Simulation summary

We ran r²SCAN on BaPt₃Ge₂ [C2/m] and found that its ρλ figure of merit along the worst transport axis is 53.8 ×10⁻¹⁶ Ω m². When Sr4Pt9Al13 [P-6m2] is calculated with r²SCAN, the ρλ figure of merit along the worst transport axis is 46.3 ×10⁻¹⁶ Ω m². When Ca₂Mg₃Pt₂ [C2/m] is calculated with r²SCAN, the ρλ figure of merit along the worst transport axis is 19.2 ×10⁻¹⁶ Ω m². When Sr₃GaAlGe₂ [Imm2] is calculated with r²SCAN, the ρλ figure of merit along the worst transport axis is 368 ×10⁻¹⁶ Ω m². We ran r²SCAN on Ti₄IrS₈ [C2/m] and found that its ρλ figure of merit along the worst transport axis is 39.8 ×10⁻¹⁶ Ω m². When Hf₃PdC [Cmcm] is calculated with r²SCAN, the ρλ figure of merit along the worst transport axis is 45.1 ×10⁻¹⁶ Ω m². When Sr8Ga2O [C2/m] is calculated with r2SCAN+rVV10, the ρλ figure of merit along the worst transport axis is 242 ×10⁻¹⁶ Ω m² and the spin polarization of the current is -59 %. We ran r²SCAN on SrYAg10 [Pmmm] and found that its ρλ figure of merit along the worst transport axis is 19.5 ×10⁻¹⁶ Ω m². When SrCaRh₂Ge₂ [P4mm] is calculated with r²SCAN, the ρλ figure of merit along the worst transport axis is 17.3 ×10⁻¹⁶ Ω m². We ran r²SCAN on WAlSi [P3₂12] and found that its ρλ figure of merit along the worst transport axis is 23.9 ×10⁻¹⁶ Ω m². We ran r²SCAN on MgZn₂Al [P4/mmm] and found that its ρλ figure of merit along the worst transport axis is 8.30 ×10⁻¹⁶ Ω m². We ran r²SCAN on MgRh₂Zn [P4/mmm] and found that its ρλ figure of merit along the worst transport axis is 9.38 ×10⁻¹⁶ Ω m². When ScZr₂Fe [Pnma] is calculated with r²SCAN, the ρλ figure of merit along the worst transport axis is 36.0 ×10⁻¹⁶ Ω m². We ran r²SCAN on Ti₄Cr₃Mn₅ [Amm2] and found that its ρλ figure of merit along the worst transport axis is 47.6 ×10⁻¹⁶ Ω m². We ran r²SCAN on Hf2RuGa2 [P4/mbm] and found that its ρλ figure of merit along the worst transport axis is 49.6 ×10⁻¹⁶ Ω m² and its spin polarization of the current is 47 %. We ran r²SCAN on LaPd2Pt [P4/mmm] and found that its ρλ figure of merit along the worst transport axis is 20.2 ×10⁻¹⁶ Ω m². We ran r²SCAN on Nb₅V [Cmmm] and found that its ρλ figure of merit along the worst transport axis is 9.34 ×10⁻¹⁶ Ω m². When UAuSb2 [P4/nmm] is calculated with r²SCAN, the ρλ figure of merit along the worst transport axis is 68.5 ×10⁻¹⁶ Ω m² and the spin polarization of the current is -65 %. We ran r²SCAN on Ti₂Pd₄Cu₃ [C2/m] and found that its ρλ figure of merit along the worst transport axis is 21.6 ×10⁻¹⁶ Ω m². We ran r²SCAN on Sc₂Pt₃Cu₂ [C2/m] and found that its ρλ figure of merit along the worst transport axis is 17.6 ×10⁻¹⁶ Ω m². When Sr2MgAl2 [Immm] is calculated with r²SCAN, the ρλ figure of merit along the worst transport axis is 43.3 ×10⁻¹⁶ Ω m² and the spin polarization of the current is 5 %. We ran r²SCAN on CoGe [P6/mmm] and found that its ρλ figure of merit along the worst transport axis is 48.4 ×10⁻¹⁶ Ω m². We ran r²SCAN on Ba₂Pd₃Al₉ [C2/c] and found that its ρλ figure of merit along the worst transport axis is 68.9 ×10⁻¹⁶ Ω m². When Y3RhIr2Zn3 [P-62m] is calculated with r²SCAN, the ρλ figure of merit along the worst transport axis is 21.0 ×10⁻¹⁶ Ω m². When Pt6Cu2In [P42/mnm] is calculated with r²SCAN, the ρλ figure of merit along the worst transport axis is 16.8 ×10⁻¹⁶ Ω m². When NdCoSi₃ [I4mm] is calculated with r²SCAN, the ρλ figure of merit along the worst transport axis is 21.3 ×10⁻¹⁶ Ω m². We ran r²SCAN on YZnGe [P6₃/mmc] and found that its ρλ figure of merit along the worst transport axis is 79.5 ×10⁻¹⁶ Ω m². When BaAg₃Te₃ [P6₃/m] is calculated with r2SCAN+rVV10, the ρλ figure of merit along the worst transport axis is 58.2 ×10⁻¹⁶ Ω m². When Ba₂CuZn₆Al [R3̄m] is calculated with r²SCAN, the ρλ figure of merit along the worst transport axis is 22.3 ×10⁻¹⁶ Ω m². We ran r²SCAN on ScMo [P4/nmm] and found that its ρλ figure of merit along the worst transport axis is 25.9 ×10⁻¹⁶ Ω m². We ran r2SCAN+rVV10 on ThSbTe [P4/nmm] and found that its ρλ figure of merit along the worst transport axis is 160 ×10⁻¹⁶ Ω m². We ran r²SCAN on BaInGa2Sn [Imm2] and found that its ρλ figure of merit along the worst transport axis is 104 ×10⁻¹⁶ Ω m².